[a learned potential, harmonic, at constant volume, without any electrons' part, on a structure that the potential relaxed and DFT didn't] SiSeS (P21/c): harmonic heat capacity at 298 K by a learned potential = 62.7 J/(mol K)
[first-order quasi-harmonic phonons in HSE06 (with r2SCAN's k-mesh correction)] Hf3ZrNb2Al2 (Pm): mean linear thermal expansion at 300 K by HSE06 = 8.0 10⁻⁶/K, mean linear thermal expansion from 300 to 1000 K by HSE06 = 8.5 10⁻⁶/K, mean Grüneisen parameter at 300 K by HSE06 = 1.45, thermal pressure coefficient at 300 K by HSE06 = 2.96 MPa/K, Reuss bulk modulus at 300 K by HSE06 = 120.9 GPa, heat capacity at constant pressure at 300 K by HSE06 = 194.4 J/(mol K)
[r2SCAN] KAu3Sn3 (Pmmn): energy above hull = 0.0 meV/atom, cohesive energy = 3.26 eV/atom, states at Fermi level = 0.35 per eV per atom, unenhanced Sommerfeld coefficient = 5.81 mJ/(mol K²), density = 9.61 g/cm³, formation energy with spin-orbit coupling = -0.271 eV/atom
[r2SCAN] RhSbS3 (No. 62): vibrational entropy (50 K) = 14.0 J/(mol K), vibrational entropy (100 K) = 42.0 J/(mol K), vibrational entropy (200 K) = 97.5 J/(mol K), vibrational entropy (298 K) = 140.0 J/(mol K), vibrational entropy (600 K) = 222.0 J/(mol K), vibrational entropy (1000 K) = 284.5 J/(mol K)
[r2SCAN+rVV10] YSc2Sb3 (I4/mmm): energy above hull = 26 meV/atom, cohesive energy = 4.72 eV/atom, states at Fermi level = 0.14 per eV per atom, unenhanced Sommerfeld coefficient = 1.92 mJ/(mol K²), density = 5.64 g/cm³, formation energy with spin-orbit coupling = -1.198 eV/atom
[r2SCAN] LaYIrGe2 (No. 12): energy above hull = 21 meV/atom, cohesive energy = 5.56 eV/atom, states at Fermi level = 0.51 per eV per atom, unenhanced Sommerfeld coefficient = 6.00 mJ/(mol K²), density = 8.14 g/cm³, formation energy with spin-orbit coupling = -0.967 eV/atom
[r2SCAN, harmonic, at constant volume] ScAlCO (R-3m): harmonic heat capacity at 298 K by r2SCAN = 70.8 J/(mol K)
[r2SCAN] Ba2Ag3Zn4In (No. 115): energy above hull = 67 meV/atom, cohesive energy = 2.33 eV/atom, states at Fermi level = 0.56 per eV per atom, unenhanced Sommerfeld coefficient = 13.1 mJ/(mol K²), density = 6.79 g/cm³